Calculated properties

| crystal | symmetry | functional | result |
|---|---|---|---|
| AgTiWO6 | C2/c | DFT (r2SCAN) | Ag spin moment magnitude (with SOC) 0.43 Bohr magnetons |
| Zr4Cu3P8 | P-4m2 | DFT (r2SCAN) | density of states at the Fermi level 0.26 per eV per atom |
| LaCuAl11 | C2/m | DFT (r2SCAN) | unscreened Drude plasma frequency ħω_p 6.51 eV; minimum unscreened plasma energy over polarizations 5.70 eV; first (lowest) plasmon energy 14.76 eV; −Re(ε)/Im(ε) at a wavelength of 633 nm 1.1; solar absorptance of an opaque sample 18 %; fraction of daylight transmitted by a 10-nm-thick film 12 % |
| Pt2ThO6 | P-31m | DFT (r2SCAN) | density 10.05 g/cc; E_hull (compound itself excluded from the hull) 53 meV/atom; crystal binding energy relative to isolated atoms 5.58 eV per atom |